DFT results

BaLa4Cu4FeO13 in P4/m, #83 by r2SCAN+U → C_V,m at 50 K 97 J/(mol K), C_V,m at 100 K 239 J/(mol K), C_V,m at 200 K 409 J/(mol K), C_V,m at 298 K 483 J/(mol K), C_V,m at 600 K 547 J/(mol K), C_V,m at 1000 K 564 J/(mol K)
CoC2O4·2H2O in C2/c by r2SCAN+U+rVV10 → C_V,m at 50 K 26 J/(mol K), C_V,m at 100 K 70 J/(mol K), C_V,m at 200 K 130 J/(mol K), C_V,m at 298 K 169 J/(mol K), C_V,m at 600 K 233 J/(mol K), C_V,m at 1000 K 270 J/(mol K)
BiInTe2 in R3m, #160 by r2SCAN+rVV10 → C_V,m at 50 K 70.4 J/(mol K), C_V,m at 100 K 90.8 J/(mol K), C_V,m at 200 K 97.2 J/(mol K), C_V,m at 298 K 98.8 J/(mol K), C_V,m at 600 K 99.6 J/(mol K), C_V,m at 1000 K 99.6 J/(mol K)
Li2O2 in Pnma, #62 by r²SCAN → C_V,m at 50 K 3.6 J/(mol K), C_V,m at 100 K 20.8 J/(mol K), C_V,m at 200 K 55.2 J/(mol K), C_V,m at 298 K 73.2 J/(mol K), C_V,m at 600 K 91.6 J/(mol K), C_V,m at 1000 K 96.4 J/(mol K); vs experiment: Li2O2 (P63/mmc): heat capacity 16.88 cal/(mol K) (298 K)
AuBe5-type ZrNi5 in F-43m by r²SCAN → C_V,m at 50 K 33.0 J/(mol K), C_V,m at 100 K 85.2 J/(mol K), C_V,m at 200 K 126.0 J/(mol K), C_V,m at 298 K 138.0 J/(mol K), C_V,m at 600 K 146.4 J/(mol K), C_V,m at 1000 K 148.8 J/(mol K)
wurtzite MnO in P63mc by r2SCAN+U → C_V,m at 50 K 9.2 J/(mol K), C_V,m at 100 K 19.2 J/(mol K), C_V,m at 200 K 33.8 J/(mol K), C_V,m at 298 K 41.0 J/(mol K), C_V,m at 600 K 47.4 J/(mol K), C_V,m at 1000 K 49.0 J/(mol K); vs experiment: MnO (manganosite, Fm-3m): heat capacity 45.44 J/(mol K) (298 K)
ZrNi2P2 in I4/mmm by r²SCAN → C_V,m at 50 K 24.5 J/(mol K), C_V,m at 100 K 60.5 J/(mol K), C_V,m at 200 K 97.5 J/(mol K), C_V,m at 298 K 110.5 J/(mol K), C_V,m at 600 K 121.0 J/(mol K), C_V,m at 1000 K 123.5 J/(mol K)
EuI2 in Pnma, #62 by r2SCAN+rVV10 → C_V,m at 50 K 51.0 J/(mol K), C_V,m at 100 K 67.2 J/(mol K), C_V,m at 200 K 72.9 J/(mol K), C_V,m at 298 K 73.8 J/(mol K), C_V,m at 600 K 74.7 J/(mol K), C_V,m at 1000 K 74.7 J/(mol K)
Ti4ON3 in Pm-3m, #221 by r²SCAN → C_V,m at 50 K 13.6 J/(mol K), C_V,m at 100 K 56.0 J/(mol K), C_V,m at 200 K 118.4 J/(mol K), C_V,m at 298 K 152.0 J/(mol K), C_V,m at 600 K 185.6 J/(mol K), C_V,m at 1000 K 194.4 J/(mol K)
Cs3Ca2MgCl9 in P-3m1 by r2SCAN+rVV10 → C_V,m at 50 K 166 J/(mol K), C_V,m at 100 K 268 J/(mol K), C_V,m at 200 K 338 J/(mol K), C_V,m at 298 K 357 J/(mol K), C_V,m at 600 K 369 J/(mol K), C_V,m at 1000 K 372 J/(mol K)
VOBr in Pmmn, #59 by r2SCAN+U+rVV10 → C_V,m at 50 K 14.7 J/(mol K), C_V,m at 100 K 31.8 J/(mol K), C_V,m at 200 K 53.1 J/(mol K), C_V,m at 298 K 62.7 J/(mol K), C_V,m at 600 K 71.1 J/(mol K), C_V,m at 1000 K 73.5 J/(mol K)
Ba2Sc2O5 in Pbam, #55 by r²SCAN → C_V,m at 50 K 36.9 J/(mol K), C_V,m at 100 K 90.0 J/(mol K), C_V,m at 200 K 156.6 J/(mol K), C_V,m at 298 K 186.3 J/(mol K), C_V,m at 600 K 213.3 J/(mol K), C_V,m at 1000 K 220.5 J/(mol K)